Simulation summary

Calculations on the (0001) face of CuPd₃ (space group P6₃/mmc) (d_slab = 4.4 Å) with MEAM (force field) yield a γ_surf of 1.34 J m-2. With r²SCAN and r²SCAN+rVV10, we obtain for LiHSO₄ (space group P2₁/c) a static dielectric constant ε0 of 4.7. Calculations on the Sc_{Y} defect (next to 2 Cu, 3 S and 1 Se) in CuY₄SeS₂ (space group P2/m) (1 of 16 replaced) with DFT-PBEsol yield a N(E) within ~0.4 eV of EF of 0.522 states/eV per atom. Calculations on Pb₄HgS₃Se₂ (space group I4/mmm) with DFT-HSE06 yield a density of 7.768 g/cm3, a mean nearest-neighbour distance of 2.716 Å, a length of lattice vector a of 4.307 Å, a lattice parameter c of 29.58 Å and a mean distance between the mercury site and the 2 closest atoms of 2.519 Å. With DFT-PBEsol, we obtain for MnCd₂S₃ (space group P6₃mc) ((112̄0) plane strained biaxially by +3%) (remark: not the ground state) a maximum spin magnetic moment on a single atom of 4.279 Bohr magnetons, a strain energy of 10.90 meV per atom and a half-trace of the in-plane stress tensor (compression negative) of 2.547 GPa. With GAM, we obtain for Co₇FeNb₈Si₈ (space group P4̄m2) (dopants far apart) (remark: doubtful: it includes the strain energy of another functional's geometry) a pair interaction energy E_int (negative values indicate attraction) of -0.042 eV. Calculations on Zn₆CuPd (space group C2/m) with DFT-r2SCAN yield a calculated band gap Eg of 0.00 eV. Calculations on Sc₂GeS (space group R3̄m) with PET-MAD-S 1.6 (machine-learned potential) yield a Hill shear modulus of 48.93 GPa, a VRH-averaged elastic modulus E of 122.0 GPa, an elastic stiffness constant C11 of 135.1 GPa, an elastic stiffness constant C12 of 37.40 GPa, an elastic stiffness constant C13 of 62.95 GPa and an elastic stiffness constant C33 of 127.7 GPa. Calculations on Sc4BiSbTe2 (space group P2/m) with r²SCAN+rVV10 yield an ε2^inter(3 eV) of 11 and an ε2^inter(5 eV) of 8.0. With DFT-r2SCAN, we obtain for BaCo2P2 (space group P3221) a mean Bader atomic volume of barium of 22.9 Å3, a mean Bader atomic volume of cobalt of 13.3 Å3 and a mean Bader atomic volume of phosphorus of 18.8 Å3. With PET-MAD-S 1.6 (machine-learned potential), we obtain for Cu₃Rh (space group Pmm2) (remark: without LO-TO splitting) a maximum zone-center phonon frequency (no LO-TO splitting) of 271 cm-1. With DFT-HSE06, we obtain for V₂LaSr₃O₈ (space group Amm2) a calculated band gap Eg of 1.76 eV. Calculations on double-layer CrCu₂Se₄ with r²SCAN+rVV10 (remark: this method failed a lab check: work of separation) yield a work of separation W_sep of 0.355 J m-2. With DFT-PBEsol, we obtain for Sr2Ca2Mg2AsP3 (space group Cm) (+0.75% shear strain between [001] and [010]) a strain energy of 0.171 meV per atom and a stress in shear of 0.298 GPa. With r²SCAN+U, we obtain for WTaCa₂O₆ (space group P2₁/c) (remark: without LO-TO splitting) a maximum zone-center phonon frequency (no LO-TO splitting) of 795 cm-1. Calculations on electrons in Sn₃Ba₅ (space group I4/mcm) with r²SCAN + SOC (remark: The undoped crystal's own electrons and holes change the coefficient by 10 μV/K or more up to 10²⁰ per cm³ at 300 K, up to 10²¹ at 600 K and up to 10²¹ at 900 K, and the second set's often at heavier doping and lower temperature too. Those values, of which some even have their sign reversed, hang on the overlap, and on giving electrons and holes the same relaxation time. r2SCAN can close a real gap. HSE06 gives these bands no gap) yield a S (900 K, doping 1e+18 cm⁻³) of 29 μV/K, a S (900 K, doping 1e+19 cm⁻³) of 28 μV/K, a S (900 K, doping 1e+20 cm⁻³) of 22 μV/K and a S (900 K, doping 1e+21 cm⁻³) of -37 μV/K. With rev-vdW-DF2, we obtain for Cd₇SnSe₄Te₄ (space group Pm) (in the unit cell of SnGe₇Se₄Te₄) a N(E) within ~0.4 eV of EF of 0.198 states/eV per atom. With rVV10, we obtain for GeS₂ (space group Ibam) a wavenumber of the lowest-lying optical phonon at the Brillouin zone centre (negative if imaginary) of 81.85 cm-1. With HSE06 + SOC, we obtain for Sr₃GeO (space group Imma) a thermoelectric power of the undoped crystal parallel to the a axis at 300 K of -2 μV/K, a thermoelectric power of the undoped crystal parallel to the a axis at 600 K of -46 μV/K, a thermoelectric power of the undoped crystal parallel to the a axis at 900 K of -40 μV/K, a thermoelectric power of the undoped crystal parallel to the b axis at 300 K of -192 μV/K, a thermoelectric power of the undoped crystal parallel to the b axis at 600 K of 16 μV/K and a thermoelectric power of the undoped crystal parallel to the b axis at 900 K of 42 μV/K. Calculations on GaTl₂KF₆ (space group Fm3̄m) with DFT-r2SCAN yield a formation energy relative to the convex hull of 9 meV per atom, a cohesive energy per atom of 3.91 eV/atom, a density of 6.20 g/cm3 and a ΔEf with SOC of -2.558 eV/atom. With r²SCAN shifted to the HSE06 gap, we obtain for Ba10CuZn4W5O30 (space group C2/m) a photon energy hν at the 1 per micron onset of direct absorption of 4.30 eV, a calculated energy difference ΔE (absorption onset minus band gap) of 0.86 eV, a photon energy hν at the 10 per micron onset of direct absorption of 6.28 eV, an absorption coefficient at 589 nm from direct transitions of 0.00 per μm and a photovoltaic efficiency limit of a 0.5 μm film from direct optical transitions of 0.0 %. Calculations on CoMn₃Se₄ (space group P4̄3m) with DFT-HSE06 (remark: not the ground state; doubtful: it includes the strain energy of another functional's geometry) yield a heat of formation of -0.81 eV/atom. With DFT-r2SCAN, we obtain for RhF₃ (space group Fd3̄m) a G-modulus of 31.5 GPa, a Young's modulus of 78.0 GPa, a transverse contraction ratio of 0.24, a density of 3.92 g/cm3, a bulk modulus of elasticity of 49.9 GPa and an elastic anisotropy index Aᵁ of 0.08. With rev-vdW-DF2, we obtain for ZnInScSe₃ (space group Cmcm) ((010) plane strained biaxially by +2%) a calculated band gap Eg of 1.19 eV.